DFT results

When Al$_{3}$GaLi$_{4}$O$_{8}$ (R$\bar{3}$m, No. 166) is calculated with r²SCAN, the field gradient Vzz (Ga) is 2.09 ×10²¹ V/m², the field gradient's asymmetry (Ga) is 0.00, the quadrupole coupling size (Ga) is 8.63 MHz, the highest NQR line (Ga) is 4.31 MHz, the field gradient Vzz (Al) is 0.60 ×10²¹ V/m² and the field gradient's asymmetry (Al) is 0.27.
We ran DD-r2SCANH on ordered AlAs$_{0.8}$Sb$_{0.2}$ (I$\bar{4}$, No. 82) (+2.25% axial strain along [001] at fixed cross-section) and found that its theoretical smallest direct gap is 2.456 eV.
We ran r²SCAN on SrAu8Bi3 (R3m) and found that its interband ε2 (3 eV) is 17 and its interband ε2 (5 eV) is 6.4.
When InN$_{5}$Sc$_{2}$Y$_{2}$ (C2/m, No. 12) is calculated with PET-OMAD-S (machine-learned potential), the lowest optical phonon at the zone centre (negative if imaginary) is 99.49 cm⁻¹, the mean lattice thermal conductivity at 300 K is 6.030 W/(m K) and the mean lattice thermal conductivity at 300 K with a single isotope of each element is 6.032 W/(m K).